Computed values

In the lab, Al2SiO4F2 (topaz, Pnma) shows a density of 3.5 g/cm³ (natural mineral, specific gravity). According to GGA-PBE, Al2SiO4F2 (P21/m, monoclinic) has a crystal density of 3.32 g/cm³, a signed distance to the hull of all other phases (positive above) of 35 meV/atom and a cohesion energy of 5.98 eV per atom.
According to r²SCAN+rVV10, Ca2HfTe4 (Cmmm, orthorhombic) has a crystal density of 5.36 g/cm³, a signed distance to the hull of all other phases (positive above) of 60 meV/atom and a cohesion energy of 4.48 eV per atom.
According to r²SCAN+rVV10, ZrSiI (P4/nmm, tetragonal) has a crystal density of 5.73 g/cm³, a signed distance to the hull of all other phases (positive above) of 191 meV/atom, a cohesion energy of 4.85 eV per atom and a DOS at EF of 0.35 per eV per atom.
According to r²SCAN, Ti5Tc2Zn (P4/mmm, tetragonal) has a crystal density of 6.65 g/cm³, a signed distance to the hull of all other phases (positive above) of 31 meV/atom, a cohesion energy of 5.04 eV per atom and a DOS at EF of 0.91 per eV per atom.
At the r²SCAN level, LiSnF3 (R3m, rhombohedral) shows a crystal density of 4.53 g/cm³, a signed distance to the hull of all other phases (positive above) of 14 meV/atom and a cohesion energy of 4.19 eV per atom.
According to GGA-PBE, sodium tetrathiovanadate (Na3VS4) (P-421c, tetragonal) has a crystal density of 2.29 g/cm³, a signed distance to the hull of all other phases (positive above) of 25 meV/atom and a cohesion energy of 3.65 eV per atom.
At the r²SCAN level, K3Cr4S8 (R-3m) shows a crystal density of 3.13 g/cm³, a signed distance to the hull of all other phases (positive above) of 154 meV/atom, a cohesion energy of 3.72 eV per atom and a DOS at EF of 0.37 per eV per atom.
According to r²SCAN, Cs3TaTe5 (Cmc21, orthorhombic) has a crystal density of 5.41 g/cm³, a cohesion energy of 3.24 eV per atom and a DOS at EF of 0.473 per eV per atom.
According to r²SCAN+rVV10, Rb2ReBr6 (Fm-3m) has a crystal density of 4.93 g/cm³ and a cohesion energy of 3.28 eV per atom.
At the r²SCAN+rVV10 level, ReNF5 (P-1) shows a crystal density of 5.20 g/cm³ and a cohesion energy of 4.45 eV per atom.
At the r²SCAN level, Ba2AuBi (Fm-3m) shows a crystal density of 7.76 g/cm³ and a cohesion energy of 3.48 eV per atom.
According to r²SCAN+D4, As3S6I (P-1) has a crystal density of 3.11 g/cm³ and a signed distance to the hull of all other phases (positive above) of 96 meV/atom.
According to r²SCAN+rVV10, RbInSe2 (I-42d) has a crystal density of 4.50 g/cm³, a signed distance to the hull of all other phases (positive above) of 48 meV/atom and a cohesion energy of 3.28 eV per atom.
At the r²SCAN level, MnRhPtZn (F-43m, cubic) shows a crystal density of 12.40 g/cm³, a cohesion energy of 4.54 eV per atom and a DOS at EF of 0.367 per eV per atom.
According to r²SCAN, MgV2Rh4Pd5 (P4/mmm) has a crystal density of 10.46 g/cm³, a cohesion energy of 4.83 eV per atom and a DOS at EF of 0.852 per eV per atom.
According to r²SCAN+U, Li5Fe2Si2O9 (C2/m) has a crystal density of 4.05 g/cm³.
According to r²SCAN, Ag2CdO4 (P-1, triclinic) has a crystal density of 6.27 g/cm³, a signed distance to the hull of all other phases (positive above) of 150 meV/atom, a cohesion energy of 2.91 eV per atom and a DOS at EF of 0.10 per eV per atom.
According to r²SCAN, NbMo2Si6 (I4/mmm, tetragonal) (NSP calculation) has a crystal density of 6.08 g/cm³, a cohesion energy of 5.53 eV per atom and a DOS at EF of 0.195 per eV per atom.
According to r²SCAN, WFeP2 (P21/m, monoclinic) (NSP calculation) has a crystal density of 9.56 g/cm³, a cohesion energy of 5.18 eV per atom and a DOS at EF of 0.549 per eV per atom.
According to r²SCAN, PrRh6Ge4 (P-6m2, hexagonal) has a crystal density of 10.12 g/cm³, a signed distance to the hull of all other phases (positive above) of -40 meV/atom and a DOS at EF of 0.35 per eV per atom.
Experimentally, Cu2MnSnSe4 (I-42m) has a density of 5.43 g/cm³ (tetragonal, X-ray density). According to r²SCAN, stannite copper manganese tin selenide has a crystal density of 5.40 g/cm³, a signed distance to the hull of all other phases (positive above) of 12 meV/atom and a cohesion energy of 3.54 eV per atom.
According to r²SCAN, Na3AlTa2O8 (Pmc21, orthorhombic) has a crystal density of 5.86 g/cm³ and a cohesion energy of 6.11 eV per atom.
Measurements on ThSi2 (I41/amd) find a density of 7.96 g/cm³ (α). According to r²SCAN+rVV10, α-thorium disilicide has a crystal density of 7.83 g/cm³, a signed distance to the hull of all other phases (positive above) of 14 meV/atom, a cohesion energy of 5.96 eV per atom and a DOS at EF of 0.68 per eV per atom.
At the GGA-PBE level, ErGa3 (Pm-3m, cubic) shows a crystal density of 8.14 g/cm³, a signed distance to the hull of all other phases (positive above) of -38 meV/atom and a DOS at EF of 0.44 per eV per atom.
According to r²SCAN, TlEuCu2O4 (P2/m) has a crystal density of 7.12 g/cm³, a signed distance to the hull of all other phases (positive above) of 99 meV/atom, a cohesion energy of 4.32 eV per atom and a DOS at EF of 0.11 per eV per atom.
Measurements on WOBr3 (phase not stated) find a density of 5.87 g/cm³. According to r²SCAN+U+rVV10, tungsten oxytribromide (WOBr3) (C2/m, monoclinic) has a crystal density of 5.75 g/cm³ and a signed distance to the hull of all other phases (positive above) of -33 meV/atom.
According to r²SCAN, HgIn2Ga (R-3m, rhombohedral) has a crystal density of 8.59 g/cm³, a cohesion energy of 1.99 eV per atom and a DOS at EF of 0.385 per eV per atom.
In experiments on NaFeF4 (NaNbO2F2 type, P21/c), the density is 3.28 g/cm³ (single crystal, measured density). According to r²SCAN+U, sodium tetrafluoroferrate (NaFeF4) (I41/a, tetragonal) has a crystal density of 3.48 g/cm³ and a signed distance to the hull of all other phases (positive above) of 55 meV/atom.
According to r²SCAN, YPt2Al (Fm-3m, cubic) has a crystal density of 11.74 g/cm³, a cohesion energy of 5.81 eV per atom and a DOS at EF of 0.434 per eV per atom.
At the r²SCAN+D4 level, GaGe3As (R-3m, rhombohedral) shows a crystal density of 5.31 g/cm³ and a signed distance to the hull of all other phases (positive above) of 49 meV/atom.
According to GGA-PBE, Sc2TcAl (Fm-3m, cubic) has a crystal density of 4.92 g/cm³, a signed distance to the hull of all other phases (positive above) of 7 meV/atom, a cohesion energy of 5.00 eV per atom and a DOS at EF of 0.54 per eV per atom.
According to r²SCAN, Na3Pb5 (I-42d, tetragonal) (NSP calculation) has a crystal density of 7.94 g/cm³, a cohesion energy of 2.35 eV per atom and a DOS at EF of 0.408 per eV per atom.